Simulation summary

Lu2HgO2Br4 (space group C2/m) was studied in r2SCAN meta-GGA, where its unit cell volume (18 atoms) equals 434.7 Å³.
S (space group Pm-3m) was studied in GGA-PBEsol, where its conventional cell volume equals 16.39 Å³ and its number of atoms in the cell equals 1.
Within r2SCAN+rVV10, γ-phosphorus(V) nitride is found to have a unit cell volume of 151.7 Å³ and a number of formula units Z of 2.
Within rMS-RPBEl, nitrate of potash (space group R3m) is found to have a unit-cell volume (hexagonal axes) of 279.0 Å³ and a number of atoms in the cell of 15.
Ba₂AuAs (space group Fm3̄m) was studied in HSE06 hybrid DFT, where its unit cell volume (16 atoms) equals 510.9 Å³.
neptunium(III) chloride (space group P6₃/m) was studied in PET-OMat-S+D3(BJ) (machine-learned potential), where its conventional cell volume (Z = 2) equals 196.2 Å³.
Within r2SCAN meta-GGA, ScBe₄C₂N (space group P3̄m1) is found to have a cell volume (Z = 1) of 67.04 Å³ and a volume per atom of 8.380 Å³.
Within r2SCAN meta-GGA, Sr2PtGe3 (space group Pmm2) is found to have a cell volume V (6 atoms) of 148.5 Å³.
Within PBE+D3(BJ), WMoS₂Se₂ (space group P3m1) is found to have a unit cell volume of 111.3 Å³ and a number of formula units Z of 1.
Sc₂RhAu (space group P4/mmm) was studied in HSE06 hybrid DFT, where its unit-cell volume (Z = 1) equals 72.10 Å³ and its volume per atom equals 18.02 Å³.
calcium tetrafluoroberyllate (space group I4₁/amd) was studied in PBE0, where its unit cell volume (24 atoms) equals 291.8 Å³ and its volume per atom equals 12.16 Å³.
Within r2SCAN+D3(BJ), Zr2PtS6 (space group P-3m1) is found to have a unit cell volume of 191.1 Å³ and a number of formula units Z of 1.
Within revTPSS, Ta₂Se (space group P4/nmm) is found to have a cell volume V (Z = 2) of 112.3 Å³.
Within HSE06 hybrid DFT, Ca₇MgV₄O₁₂ (space group P3m1) is found to have a unit cell volume of 286.3 Å³ and a number of atoms in the cell of 24.
CsSrAs (space group P4/nmm) was studied in PET-OMAD-S (machine-learned potential), where its unit cell volume equals 238.8 Å³ and its number of atoms in the cell equals 6.
Fe2Pt3Ni3 (space group Pmmm) was studied in GGA-PBEsol, where its unit-cell volume (Z = 1) equals 100.7 Å³.
Within r2SCAN meta-GGA, Ca₂Pt₄GeSi₃ (space group P4̄m2) is found to have a conventional cell volume of 177.1 Å³ and a number of formula units Z of 1.
Within HSE06+D3, Nb₃Se₅Cl₇ (space group P2₁/m) is found to have a unit cell volume of 707.7 Å³ and a number of formula units Z of 2.
Cs₂Mg₂(SO₄)₃ (space group P2₁3) was studied in r2SCAN meta-GGA, where its conventional cell volume equals 1043 Å³, its number of formula units Z equals 4 and its volume per atom equals 13.73 Å³.
Within r2SCAN+D3(BJ), Au₄Ga₄SSe₇ (space group P3m1) is found to have a cell volume V of 409.1 Å³ and a number of atoms in the cell of 16.
YSc2N3 (space group Cmcm) was studied in MACE-MPA-0 (machine-learned potential), where its volume of the conventional unit cell equals 305.2 Å³ and its number of formula units Z equals 4.
CaNi4Cu (space group P-6m2) was studied in r2SCAN meta-GGA, where its volume of the unit cell equals 81.36 Å³ and its number of atoms in the cell equals 6.
Within optB88-vdW, CsKNaYCl₆ (space group F4̄3m) is found to have a unit cell volume of 1203 Å³ and a number of formula units Z of 4.
Au₃PO₄ (space group P4̄3m) was studied in MACE-MPA-0 (machine-learned potential), where its volume of the conventional unit cell equals 120.4 Å³ and its number of formula units Z equals 1.